1. Yb2RhRuO6 (space group C2/m): DFT-r2SCAN calculated band gap with spin-orbit coupling 0.00 eV
2. Nd-Co-Ga compound Nd₂Co₁₅Ga₂ (space group R3̄m): DFT-r2SCAN shear modulus 52.9 GPa, Young's modulus 142 GPa, Poisson ratio 0.34, density 8.68 g/cm³, hydrostatic bulk modulus 153 GPa, universal anisotropy index 0.84
3. Y₂AlSnC (yttrium aluminum tin carbide) (space group P4/mmm): DFT-r2SCAN field gradient Vzz (Sn) -12.8 ×10²¹ V/m², field gradient's asymmetry (Sn) 0.00, field gradient Vzz (C) 1.92 ×10²¹ V/m², field gradient's asymmetry (C) 0.00
4. Ni-Ag compound Ni₃Ag (space group Pm3̄m): DFT-PBEsol volume 11.9 Å³ per atom